DFT results

Formula & Space group & Functional & Calculated absorption onset relative to the band gap [eV] & Photon energy at which the direct absorption coefficient reaches 10 μm⁻¹ [eV] & α at 589 nm (direct transitions only) [per μm] & Ideal solar conversion efficiency of a 0.5 micron thick PV cell without phonon-assisted absorption [%] \\
\hline
triclinic Cu$_{2}$O$_{4}$Pd & P-1 & r2SCAN shifted to the HSE06 gap & 0.38 & 1.75 & 30 & 21.5 \\
tetragonal Ba$_{2}$S$_{5}$W & I4mm & r2SCAN+rVV10 shifted to the HSE06 gap & 0.44 & 1.95 & 14 & 20.5 \\